Computed values

tetragonal Ag2CdGeS4 (I-42m, No. 121) by r²SCAN -> volume of the unit cell 368.2 Å³, number of atoms in the cell 16
monoclinic Fe4Pt3Pd (C2/m, No. 12) by EAM (force field) -> volume of the unit cell (Z = 2) 206.6 Å³
monoclinic SnPbBe2SeTe3 (Pm, No. 6) by BEEF-vdW -> volume of the unit cell (Z = 1) 232.4 Å³
monoclinic SiC (C2/c, No. 15) by r²SCAN -> volume of the unit cell (16 atoms) 165.1 Å³
tetragonal Ni2O(PO4) (I41/amd, No. 141) by r2SCAN+U -> volume of the unit cell 334.1 Å³, number of atoms in the cell 32
orthorhombic LiBaCl3 (Ama2, No. 40) by r²SCAN -> volume of the unit cell 511.4 Å³, number of formula units Z 4
orthorhombic AlBi2Se4 (Pbam, No. 55) by MACE-MPA-0 (machine-learned potential) -> volume of the unit cell (Z = 2) 378.4 Å³
ZnPbSn2Te4 (P2/m) by HSE -> volume of the unit cell (8 atoms) 244.5 Å³
trigonal Na2Mn3SbO8 (P31c, No. 159) by PBE+U -> volume of the unit cell 340.8 Å³, number of atoms in the cell 28
cubic Ni2NbGe (Fm-3m, No. 225) by r²SCAN -> volume of the unit cell (16 atoms) 209.4 Å³
monoclinic MoP2 (C2/m, No. 12) by GGA-PBEsol -> volume of the unit cell 171.7 Å³, number of atoms in the cell 12
monoclinic KNaH2S2 (Pm, No. 6) by GGA-PBE -> volume of the unit cell 130.3 Å³, number of atoms in the cell 6
tetragonal Fe2RuAl3 (P4/mmm, No. 123) by SevenNet-l3i5 (machine-learned potential) -> volume of the unit cell 73.56 Å³, number of atoms in the cell 6
orthorhombic Ba2Rh2IrB2 (Cmcm, No. 63) by r²SCAN -> volume of the unit cell (28 atoms) 501.5 Å³
PbGe (F-43m) by GGA-PBE -> volume of the unit cell 267.6 Å³, number of atoms in the cell 8
tetragonal Ti3PdZn2 (P4mm, No. 99) by r²SCAN -> volume of the unit cell 92.58 Å³, number of formula units Z 1
orthorhombic LaTeBr (Pmmn, No. 59) by r2SCAN+rVV10 -> volume of the unit cell (6 atoms) 234.8 Å³, volume per atom 39.13 Å³
hexagonal Au2Sn (P63/mmc, No. 194) by GGA-PBE -> volume of the unit cell 125.9 Å³, number of atoms in the cell 6
MnNiV2O7 (C2) by HSE (remark: not the ground state; doubtful: it relaxed to a cell whose proportions differ from the given one's by over 8%) -> volume of the unit cell (Z = 2) 272.3 Å³
orthorhombic Rb2FeO4 (Cmcm, No. 63) by GGA-PBEsol -> volume of the unit cell 546.8 Å³, number of formula units Z 4
hexagonal Ho3Er3Ta4B20 (P6/mmm, No. 191) by r2SCAN+rVV10 -> volume of the unit cell 312.0 Å³, number of atoms in the cell 30
orthorhombic BaCuCrS3 (Cmcm, No. 63) by r²SCAN -> volume of the unit cell (Z = 4) 481.2 Å³, volume per atom 20.05 Å³
InAl3P3Sb (Amm2) by GFN1-xTB (tight binding) -> volume of the unit cell 369.2 Å³, number of formula units Z 2
monoclinic MgTaVCoIr2Sb3 (Cc, No. 9) by r²SCAN -> volume of the unit cell 670.7 Å³, number of formula units Z 4